- NiAlH6 in R-3: PBEsol+DMFT Sommerfeld coefficient 2.640 mJ/(mol K²)
- Mn2As3P5 in P1: PBEsol+DMFT Sommerfeld coefficient 2.10 mJ/(mol K²)
- Ta2Co2Al in P4/mbm: PBEsol+DMFT Sommerfeld coefficient 8.865 mJ/(mol K²)
- ZnMnIrO6 in P-31c: r²SCAN+U Cv (T = 50 K) 20.7 J/(mol K), Cv (T = 100 K) 59.4 J/(mol K), Cv (T = 200 K) 124.2 J/(mol K), Cv (T = 298 K) 163.8 J/(mol K), Cv (T = 600 K) 205.2 J/(mol K), Cv (T = 1000 K) 216.9 J/(mol K)
- BaSm2NiO5 in Immm: r²SCAN+U Cv (T = 50 K) 43.2 J/(mol K), Cv (T = 100 K) 98.1 J/(mol K), Cv (T = 200 K) 162.0 J/(mol K), Cv (T = 298 K) 189.9 J/(mol K), Cv (T = 600 K) 214.2 J/(mol K), Cv (T = 1000 K) 220.5 J/(mol K)
- Tl2MnGeTe4 in I-42m: r²SCAN+rVV10 lattice vibrational entropy at 50 K 107.2 J/(mol K), lattice vibrational entropy at 100 K 208.0 J/(mol K), lattice vibrational entropy at 200 K 332.0 J/(mol K), lattice vibrational entropy at 298 K 408.8 J/(mol K), lattice vibrational entropy at 600 K 546.4 J/(mol K), lattice vibrational entropy at 1000 K 648.0 J/(mol K)
- Ag3ZnGa3 in P6_3/m: r2SCAN distance to the convex hull 96 meV per atom, cohesive energy Ec 2.59 eV atom⁻¹, density of states at the Fermi level 0.27 per eV per atom, unrenormalised electronic heat capacity coefficient 4.48 mJ/(mol K²), mass per unit volume 8.49 g/cm³
- CoAl2 in Fm-3m: PBEsol+DMFT Sommerfeld coefficient 5.568 mJ/(mol K²)
- titanium mononitride (TiN) in Pm-3m: r2SCAN frequency of the lowest Γ-point optical mode (negative values denote imaginary frequencies) 179.2 cm⁻¹, average linear thermal expansion coefficient at 300 K 9.882 10⁻⁶/K, thermodynamic Grüneisen parameter γth at 300 K 2.189, heat capacity Cp at 300 K 42.68 J/(mol K), third-law entropy at 298.15 K 40.22 J/(mol K) [experiment: TiN (Fm-3m): heat capacity 37.1 J/(mol K) (298.15 K); TiN (cubic, Fm-3m): linear thermal expansion coefficient 9.35 10⁻⁶/K, standard entropy 30.3 J/(mol K) (298 K)]
- Y2Zn15Ga2 in R-3m: r²SCAN, harmonic upper-to-lower edge frequency ratio of the lowest phonon band gap (r2SCAN, 1 if no gap) 1, r2SCAN ZPE 25.8 meV per atom, vibrational contribution to the entropy at 298 K using the r²SCAN functional 707 J/(mol K)
- ScCrCo2Sb2 in Pmn2_1: r2SCAN distance to the convex hull 90 meV per atom, cohesive energy Ec 4.01 eV atom⁻¹, density of states at the Fermi level 0.48 per eV per atom, unrenormalised electronic heat capacity coefficient 6.78 mJ/(mol K²), mass per unit volume 7.13 g/cm³, energy of formation including the spin-orbit interaction -0.330 eV atom⁻¹
- Nb2VPd9 in P4/mmm: r2SCAN distance to the convex hull 41 meV per atom, cohesive energy Ec 4.88 eV atom⁻¹, density of states at the Fermi level 0.23 per eV per atom, unrenormalised electronic heat capacity coefficient 6.6 mJ/(mol K²), mass per unit volume 10.88 g/cm³
- PtAu3 in I4/mmm: r2SCAN distance to the convex hull 28 meV per atom, cohesive energy Ec 3.96 eV atom⁻¹, density of states at the Fermi level 0.28 per eV per atom, unrenormalised electronic heat capacity coefficient 2.64 mJ/(mol K²), mass per unit volume 19.3 g/cm³, energy of formation including the spin-orbit interaction 0.025 eV atom⁻¹
- Zr2MnNi2 in Immm: r2SCAN distance to the convex hull 32 meV per atom, cohesive energy Ec 5.13 eV atom⁻¹, density of states at the Fermi level 0.87 per eV per atom, unrenormalised electronic heat capacity coefficient 10.20 mJ/(mol K²), mass per unit volume 7.30 g/cm³
- Mo2TeSe2S in P3m1: r²SCAN+rVV10 distance to the convex hull 43 meV per atom, cohesive energy Ec 4.49 eV atom⁻¹, density of states at the Fermi level 0.06 per eV per atom, unrenormalised electronic heat capacity coefficient 0.84 mJ/(mol K²), mass per unit volume 6.69 g/cm³, energy of formation including the spin-orbit interaction -0.655 eV atom⁻¹
- trititanium aluminide (Ti3Al) in P6_3/mmc: PBEsol third-law entropy at 298.15 K 99.80 J/(mol K)